First-principles data

## Ti2S2SeTe in P3m1
rVV10 results
volume of the conventional unit cell (6 atoms): 133.4 Å³

## VTaCN in #187
LAK results
volume of the conventional unit cell (4 atoms): 47.53 Å³

## CoFe in #74
DFT-PBEsol results
cell volume V (Z = 8): 170.5 Å³

## ordered Hf0.5Ti1.5GaSi2 in #8
DFT-PBEsol results
cell volume: 304.8 Å³
number of atoms in the cell: 20

## LaVO4 in P4/nbm
DFT-r2SCAN results
cell volume (Z = 2): 160.5 Å³

## cubic pyrochlore Y2Ge2O7
DFT-r2SCAN results
volume of the conventional unit cell: 975.0 Å³
number of formula units Z: 8

## MgTe2O5 in #62
HSEsol results
unit cell volume: 863.4 Å³
number of atoms in the cell: 64
volume per atom: 13.49 Å³

## HfZr in #187
DFT-PBEsol results
volume of the conventional unit cell: 44.15 Å³
number of formula units Z: 1